First-principles data

Ti4V [I4/m, No. 87]
functional: r²SCAN
unit cell volume (Z = 2): 164.5 Å³

YZnAl4 [F-43m, No. 216]
functional: r²SCAN
unit cell volume (24 atoms): 455.0 Å³